Calculated properties

r²SCAN+U gives Ca₂NbMoO₆ (P2₁/c) a bulk elastic modulus of 173 GPa.

r²SCAN gives NaYbSiO₄ (Pnma) a valence band edge splitting ΔE_v between spin channels of 0.33 eV and an energy separation between the spin-up and spin-down conduction band minima of 3.73 eV.